Computed values

According to HSE06, MnCoAl (space group P4/nmm) has a D(E) averaged from about 0.2 eV below to about 0.2 eV above E_F of 0.433 states/eV per atom, an electron spin polarization in an energy window around E_F of -47.17 % and a max. atomic spin moment m_s of 4.106 μ_B. According to PBEsol, LaZnSn₂Si (space group I4mm) has a D(E) averaged from about 0.2 eV below to about 0.2 eV above E_F of 0.372 states/eV per atom, a C11 of 105.5 GPa, a C12 of 51.06 GPa, a C13 of 44.46 GPa, a C33 of 120.9 GPa and a C44 of 16.50 GPa. According to optB88-vdW, LaPtInO6 (space group P312) (on the lattice of LaPtAlO6) has a D(E) averaged from about 0.2 eV below to about 0.2 eV above E_F of 0.857 states/eV per atom. At the HSE06 level, Ta₂VC (space group P6₃/mmc) shows a D(E) averaged from about 0.2 eV below to about 0.2 eV above E_F of 0.728 states/eV per atom. At the WC level, Mg2Cu (space group P-3m1) shows a D(E) averaged from about 0.2 eV below to about 0.2 eV above E_F of 0.364 states/eV per atom. According to r²SCAN, the (0001) facet of Ti₂VMo₂ (space group R3̄m) (13.5 Å thick) has a D(E) averaged from about 0.2 eV below to about 0.2 eV above E_F of 1.173 states/eV per atom. At the LDA level, hexagonal MoP shows a D(E) averaged from about 0.2 eV below to about 0.2 eV above E_F of 0.379 states/eV per atom and an average band velocity magnitude at E_F of 6.359 10⁵ m/s. According to r²SCAN+D3(BJ), Ag₂Ga₂STe₃ (space group P3m1) (in the In₂Ga₂STe₃ lattice) has a D(E) averaged from about 0.2 eV below to about 0.2 eV above E_F of 0.660 states/eV per atom. According to r²SCAN, Hf₃TiC₃N (space group Amm2) has a D(E) averaged from about 0.2 eV below to about 0.2 eV above E_F of 0.173 states/eV per atom. According to r²SCAN+SOC, Ta₃Nb₅Pt₂ (space group Amm2) ([010]–[100] shear strain: +3.6%) has a D(E) averaged from about 0.2 eV below to about 0.2 eV above E_F of 1.018 states/eV per atom, a ΔE vs. the undeformed cell of 4.139 meV per atom and a τ_shear of 2.246 GPa. At the r²SCAN level, a sheet of OsOCl2 (space group Immm) (3 layers) shows a D(E) averaged from about 0.2 eV below to about 0.2 eV above E_F of 0.216 states/eV per atom. At the MS-B86bl level, Ti₂TaGe (space group Fm3̄m) (in the Ti₂TaSn lattice) shows a D(E) averaged from about 0.2 eV below to about 0.2 eV above E_F of 0.801 states/eV per atom and an average band velocity magnitude at E_F of 3.176 10⁵ m/s. At the PBEsol level, a (001) surface slab of ScTiIr (slab thickness of about 8 Å, indexed in the ordered cell, Sc atoms nearest the surface replaced with Y) shows a D(E) averaged from about 0.2 eV below to about 0.2 eV above E_F of 1.140 states/eV per atom, an electron spin polarization in an energy window around E_F of 4.74 % and a max. atomic spin moment m_s of 0.170 μ_B. According to HSE06, AgCoB (space group P4/nmm) (on the lattice of MgCoB) has a D(E) averaged from about 0.2 eV below to about 0.2 eV above E_F of 0.338 states/eV per atom. At the HSE06 level, YNi₂GeP (space group I4mm) shows a D(E) averaged from about 0.2 eV below to about 0.2 eV above E_F of 0.324 states/eV per atom. At the mBEEF level, the (100) facet of Ca₂LaIr (space group Pnma) (3.8 Å thick) shows a D(E) averaged from about 0.2 eV below to about 0.2 eV above E_F of 0.631 states/eV per atom. At the PBEsol level, Ti2WAl3 (space group R-3m) shows a D(E) averaged from about 0.2 eV below to about 0.2 eV above E_F of 0.752 states/eV per atom, a Hill shear modulus of 97.59 GPa, an isotropic Young's modulus in the Voigt–Reuss–Hill (VRH) scheme of 239.0 GPa, a C11 of 258.1 GPa, a C12 of 78.21 GPa and a C13 of 84.66 GPa. According to r²SCAN, the (10-10) surface of Ca2RhAl3 (space group P63/mmc) (9.6 Å film) has a D(E) averaged from about 0.2 eV below to about 0.2 eV above E_F of 0.538 states/eV per atom. At the r²SCAN level, PdRhIn₂ (space group Fm3̄m) (in the PdNiIn₂ lattice) shows a D(E) averaged from about 0.2 eV below to about 0.2 eV above E_F of 0.481 states/eV per atom, an average band velocity magnitude at E_F of 7.231 10⁵ m/s, an orientationally averaged unscreened plasma frequency of 6.861 eV and a direction-averaged ρλ of 8.706 10⁻¹⁶ Ω m². At the PBEsol level, the (001) surface of Pd4Au3In2 (space group C2/m) (8.3 Å film) (remark: doubtful) shows a D(E) averaged from about 0.2 eV below to about 0.2 eV above E_F of 0.359 states/eV per atom. According to HSE06, RhNiZnGa (space group F4̄3m) (under biaxial strain of +2.4% in the (110) plane) has a D(E) averaged from about 0.2 eV below to about 0.2 eV above E_F of 0.317 states/eV per atom, an average band velocity magnitude at E_F of 6.551 10⁵ m/s, a ΔE vs. the undeformed cell of 10.68 meV per atom and a half-trace of the in-plane stress tensor (compression negative) of 5.174 GPa. At the PBEsol level, CoSi (space group P21/c) shows a D(E) averaged from about 0.2 eV below to about 0.2 eV above E_F of 0.162 states/eV per atom. At the HSE06+D3(BJ) level, 1T-PdS₂ (space group P3̄m1) shows a D(E) averaged from about 0.2 eV below to about 0.2 eV above E_F of 0.178 states/eV per atom and an average band velocity magnitude at E_F of 3.863 10⁵ m/s. According to GW (G0W0@PBEsol), NiAs-type TiTe (space group P63/mmc) (at 4.5 GPa) has a D(E) averaged from about 0.2 eV below to about 0.2 eV above E_F of 0.549 states/eV per atom and an average band velocity magnitude at E_F of 2.343 10⁵ m/s.